Simulation summary

compound & symmetry & functional & remark & result \\
\hline
Ni3InN & Pm-3m & PET-OMat-S (machine-learned potential) & - & unit cell volume (Z = 1) 57.79 Å³ \\
TiV & Pm-3m, no. 221 & r²SCAN-L & not the ground state; doubtful & unit cell volume 30.36 Å³; number of formula units Z 1 \\
MnNiF4 & Cmmm & MACE-MPA-0 (machine-learned potential) & - & unit cell volume (Z = 2) 153.8 Å³; volume per atom 12.82 Å³ \\
GaTaO$_{4}$ & C2/m, no. 12 & PET-OMAD-S (machine-learned potential) & - & unit cell volume (24 atoms) 299.5 Å³ \\
KAgZn3S4 & Cm & GGA-PBEsol & - & unit cell volume (18 atoms) 379.4 Å³; volume per atom 21.08 Å³ \\
Ga$_{5}$AlP$_{6}$ & Cm, no. 8 & GFN1-xTB (tight binding) & - & unit cell volume 535.6 Å³; number of atoms in the cell 24 \\
cubic perovskite AgTaO$_{3}$ & - & MACE-MPA-0 (machine-learned potential) & - & unit cell volume 64.38 Å³; number of atoms in the cell 5; volume per atom 12.88 Å³ \\
CsRuSe$_{2}$ & C2/m, no. 12 & r²SCAN & - & unit cell volume 515.2 Å³; number of formula units Z 4 \\
InGa$_{3}$As$_{3}$Bi & Cm, no. 8 & r²SCAN & - & unit cell volume (Z = 2) 421.1 Å³ \\
Bi$_{12}$AlO$_{20}$ & I23, no. 197 & r²SCAN+rVV10 & - & unit cell volume (66 atoms) 1008 Å³; volume per atom 15.28 Å³ \\
W$_{2}$P$_{3}$ & C2/m, no. 12 & PET-OMat-S (machine-learned potential) & - & unit cell volume 312.6 Å³; number of atoms in the cell 20; volume per atom 15.63 Å³ \\
TiMnPd$_{6}$Zn$_{8}$ & I4/mmm, no. 139 & r²SCAN & doubtful & unit cell volume (Z = 2) 455.9 Å³; volume per atom 14.25 Å³ \\
SrRhZn & P-6m2 & HSE & - & unit cell volume 69.87 Å³; number of atoms in the cell 3 \\
MgFeMoO$_{4}$ & Imma, no. 74 & r²SCAN+U & - & unit cell volume 313.6 Å³; number of atoms in the cell 28 \\
La$_{6}$PAs$_{5}$ & C2/m, no. 12 & r²SCAN & - & unit cell volume (24 atoms) 707.9 Å³ \\
YSi$_{2}$TaS$_{8}$ & I-4m2, no. 119 & GGA-PBEsol & - & unit cell volume 502.6 Å³; number of atoms in the cell 24; volume per atom 20.94 Å³ \\
RhTe$_{2}$Br & C2/m, no. 12 & r²SCAN+rVV10 & - & unit cell volume 435.8 Å³; number of formula units Z 4 \\
Sb3Te & Cmcm & r²SCAN+rVV10 & - & unit cell volume (Z = 4) 489.9 Å³ \\
LiAgC$_{2}$ & P-6m2, no. 187 & MACE-MPA-0 (machine-learned potential) & - & unit cell volume (Z = 1) 71.49 Å³; volume per atom 17.87 Å³ \\
zinc-blende BP & F-43m, no. 216 & PBE+D3(BJ) & - & unit cell volume (Z = 4) 91.44 Å³ \\
LaHBr$_{2}$ & P6$_{3}$/mmc, no. 194 & HSE06+D3(BJ) & - & unit cell volume (Z = 2) 193.0 Å³; volume per atom 24.13 Å³ \\
BaLa & P-3m1 & HSE & - & unit cell volume (4 atoms) 200.4 Å³ \\
Ru2GeSi & P4/mmm & PET-OMat-S (machine-learned potential) & - & unit cell volume 53.18 Å³; number of atoms in the cell 4 \\
MoSSe & P-3m1, no. 164 & r²SCAN+rVV10 & - & unit cell volume (Z = 2) 117.2 Å³ \\